Simulation summary

According to DFT (r2SCAN), tetragonal ZrTi2Ga4 (I4/mmm) has a Fermi velocity v_F (rms) of 0.40 ×10⁶ m/s, a logarithmic average phonon frequency ω_log of 16 meV, a λ-weighted rms phonon frequency √⟨ω²⟩ of 20 meV, a product λ⟨ω²⟩ of electron-phonon coupling strength and mean-square phonon energy of 180 meV², a phonon energy at which the cumulative electron-phonon coupling λ(ω) reaches half its total of 13 meV and an energy of the highest-frequency phonon mode of 41 meV.